r²SCAN run on fluorite CaF₂, La-vacancy pair (La_Ca–V_Ca) finished: transition level above valence band (0/-1) = 0.53 eV
r2SCAN with HSE06 band edges run on B6 Hf1 O18 Sr7 (#148), Ni at the Hf position (Ni_Hf) (remark: further charges may be stable) finished: transition level above valence band (0/-1) = 1.83 eV, transition level below conduction band (0/-1) = 4.29 eV, transition level above valence band (-1/-2) = 2.19 eV, transition level below conduction band (-1/-2) = 3.93 eV, transition level above valence band (-2/-3) = 5.50 eV, transition level below conduction band (-2/-3) = 0.63 eV
r2SCAN+rVV10 with HSE06 band edges run on Cl2 O2 W1 (#26), vanadium at the W position (remark: further charges may be stable) finished: transition level above valence band (+1/-1) = 1.30 eV, transition level below conduction band (+1/-1) = 1.90 eV
HSE run on rutile SnO₂ (#136), Ga-N pair (Ga_Sn–N_O) (remark: Ga_Sn–N_O(+4) may not be converged; Ga_Sn–N_O(+3) has rearranged away from the named sites) finished: transition level above valence band (+4/+3) = 1.27 eV, transition level below conduction band (+4/+3) = 1.57 eV
r2SCAN with HSE06 band edges run on wolframite-type ScNbO4 (P2/c), O vacancy, site 4g at 0.28 0.39 0.06 (remark: further charges may be stable) finished: transition level above valence band (+2/+1) = 3.57 eV, transition level below conduction band (+2/+1) = 1.55 eV, transition level above valence band (+1/0) = 3.85 eV, transition level below conduction band (+1/0) = 1.28 eV
HSE run on As1 Cu1 Sr1 (#194), native As interstitial (Asᵢ) (remark: further charges may be stable) finished: transition level above valence band (0/-1) = 0.00 eV, transition level below conduction band (0/-1) = 0.54 eV
HSE run on SiSe2 (I-42d), Si on Se's site finished: transition level above valence band (+2/+1) = 0.60 eV, transition level below conduction band (+2/+1) = 2.67 eV, transition level above valence band (+1/0) = 0.85 eV, transition level below conduction band (+1/0) = 2.43 eV, transition level above valence band (0/-1) = 1.92 eV, transition level below conduction band (0/-1) = 1.36 eV
HSE run on Ba1 Ga4 O7 (#31), native O interstitial (Oᵢ) (remark: further charges may be stable) finished: transition level above valence band (+1/0) = 1.89 eV, transition level below conduction band (+1/0) = 2.69 eV, transition level above valence band (0/-2) = 2.57 eV, transition level below conduction band (0/-2) = 2.01 eV
DD-RSH-CAM run on Ag1 Ba2 Sb1 (#225), Sb vacancy (V_Sb) finished: transition level above valence band (+1/0) = 0.34 eV, transition level below conduction band (+1/0) = 0.00 eV
r2SCAN+rVV10 with HSE06 band edges run on GeSb2Te4 (R3m), interstitial H (remark: further charges may be stable) finished: transition level above valence band (+1/-1) = 0.05 eV, transition level below conduction band (+1/-1) = 0.35 eV
HSE run on GaAlO3 (R32), interstitial H finished: transition level above valence band (+1/-1) = 5.17 eV, transition level below conduction band (+1/-1) = 0.86 eV
HSE run on BaGa(BO3)F2 (P63/m), O on F's site finished: transition level above valence band (+2/+1) = 0.15 eV, transition level below conduction band (+2/+1) = 7.06 eV, transition level above valence band (+1/0) = 1.87 eV, transition level below conduction band (+1/0) = 5.34 eV, transition level above valence band (0/-1) = 2.73 eV, transition level below conduction band (0/-1) = 4.48 eV
DD-RSH-CAM run on In1 O4 Sb1 (#14), native Sb interstitial (Sbᵢ) (remark: further charges may be stable) finished: transition level above valence band (+1/0) = 4.00 eV, transition level below conduction band (+1/0) = 0.02 eV
HSE run on amorphous HfO₂, Pb at the Hf position (Pb_Hf), site-averaged (remark: this method failed its lab check; a learned potential made the glass) finished: transition level above valence band (+1/0) = 0.79 eV, transition level below conduction band (+1/0) = 4.86 eV, transition level above valence band (0/-1) = 2.85 eV, transition level below conduction band (0/-1) = 2.80 eV, transition level above valence band (-1/-2) = 2.18 eV, transition level below conduction band (-1/-2) = 3.48 eV
r2SCAN+rVV10 with HSE06 band edges run on Bi1 Sb3 Te6 (#166), native Bi interstitial (Biᵢ) (remark: further charges may be stable) finished: transition level above valence band (+3/+1) = 0.51 eV, transition level below conduction band (+3/+1) = 0.01 eV
r2SCAN with HSE06 band edges run on tetragonal SrTiO₃, antisite Ti on the Sr sublattice (Ti_Sr) (remark: further charges may be stable; By its imaginary polar vibration the perfect crystal would distort at 0 K, and these numbers are for the undistorted form) finished: transition level above valence band (+2/+1) = 2.74 eV
r2SCAN with HSE06 band edges run on Ba3 P6 Si4 (#11), S at the P position (S_P), 4f position, fractional coordinates 0.29, 0.0, 0.18 finished: transition level above valence band (+1/0) = 1.07 eV, transition level below conduction band (+1/0) = 0.01 eV
r2SCAN with HSE06 band edges run on ordered AgCd₀.₅Zn₁.₅GaS₄ (#1), Si at the Ga position (Si_Ga), position 1a, x/a = 0.98, y/b = 0.99, z/c = 0.51 finished: transition level above valence band (+1/0) = 2.63 eV, transition level below conduction band (+1/0) = 0.04 eV
r2SCAN+rVV10 with HSE06 band edges run on C12H12Br2CdN2O2 (P-1), H vacancy, site 2i at 0.39 0.61 0.15 finished: transition level above valence band (+1/0) = 1.42 eV, transition level below conduction band (+1/0) = 2.05 eV
HSE run on quartz (SiO₂) (#154), C-Sn pair (C_Si–Sn_Si) (remark: the host may rearrange around C_Si–Sn_Si(-1)) finished: transition level above valence band (0/-1) = 5.83 eV, transition level below conduction band (0/-1) = 1.95 eV
r2SCAN+rVV10 with HSE06 band edges run on Ag2 Cd1 S4 Sn1 (#121), N at the S position (N_S) finished: transition level above valence band (0/-1) = 0.81 eV, transition level below conduction band (0/-1) = 0.50 eV
r2SCAN with HSE06 band edges run on Ba1 Ge1 O6 Te1 (#188), Sb at the Te position (Sb_Te) (remark: further charges may be stable) finished: transition level above valence band (0/-1) = 1.78 eV, transition level below conduction band (0/-1) = 3.17 eV
r2SCAN with HSE06 band edges run on Hf3 N2 O3 (#8), N vacancy (V_N), position 2a, x/a = 0.82, y/b = 0, z/c = 0.06 (remark: further charges may be stable) finished: transition level above valence band (0/-1) = 4.16 eV, transition level below conduction band (0/-1) = 0.38 eV
DD-RSH-CAM run on Aurivillius-phase SrBi2Ta2O9 (Cmc21), Ta vacancy finished: transition level above valence band (+1/0) = 0.78 eV, transition level below conduction band (+1/0) = 3.76 eV, transition level above valence band (0/-1) = 1.67 eV, transition level below conduction band (0/-1) = 2.88 eV, transition level above valence band (-1/-2) = 2.21 eV, transition level below conduction band (-1/-2) = 2.34 eV
HSE run on Cd1 Cu1 Ga1 S3 (#8), F at the S position (F_S), position 2a, x/a = 0.51, y/b = 0, z/c = 0.23 finished: transition level above valence band (+1/0) = 1.39 eV, transition level below conduction band (+1/0) = 0.02 eV
r2SCAN with HSE06 band edges run on cubic double perovskite Ba₂MgWO₆, F at the O position (F_O) (remark: further charges may be stable) finished: transition level above valence band (+1/0) = 3.38 eV, transition level below conduction band (+1/0) = 0.94 eV
r2SCAN with HSE06 band edges run on K₂Zn(H₂P₂O₇)₂·2H₂O (#2), N at the O position (N_O), 2i site at (0.24, 0.49, 0.83) finished: transition level above valence band (0/-1) = 2.61 eV, transition level below conduction band (0/-1) = 4.53 eV
HSE run on CaAcAgTe3 (P21/m), Ac on Ca's site finished: transition level above valence band (+1/0) = 1.45 eV, transition level below conduction band (+1/0) = 0.03 eV
r2SCAN with HSE06 band edges run on P3 Ru1 (#2), P vacancy (V_P), 2i site at (0.16, 0.78, 0.34) (remark: further charges may be stable) finished: transition level above valence band (+1/0) = 1.02 eV, transition level below conduction band (+1/0) = 0.91 eV, transition level above valence band (0/-1) = 1.26 eV, transition level below conduction band (0/-1) = 0.66 eV, transition level above valence band (-1/-2) = 1.62 eV, transition level below conduction band (-1/-2) = 0.31 eV
HSE run on sulvanite Cu₃NbS₄ (#215), Nb vacancy (V_Nb) (remark: further charges may be stable) finished: transition level above valence band (0/-1) = 0.90 eV, transition level below conduction band (0/-1) = 1.73 eV, transition level above valence band (-1/-2) = 1.64 eV, transition level below conduction band (-1/-2) = 0.99 eV
r2SCAN with HSE06 band edges run on boron subarsenide (B₆As), H interstitial defect (Hᵢ) finished: transition level above valence band (+1/-1) = 2.74 eV, transition level below conduction band (+1/-1) = 0.66 eV
HSE run on amorphous Hf₂Si₂N₂O₅, Ag interstitial defect (Agᵢ), site-averaged (remark: this method failed its lab check in oxides; a learned potential made the glass; the carrier often lies away from the defect) finished: transition level above valence band (+2/+1) = 0.58 eV, transition level below conduction band (+2/+1) = 3.81 eV